At the r²SCAN+DMFT at 600 K with a fixed double counting level, monoclinic Ti₄C₂O (C2/m) shows a relative DMFT spectral weight of the magnetic ions at the poorer gap edge (taken as 0 for no gap or a gap set by a wide band) of 0.00 %.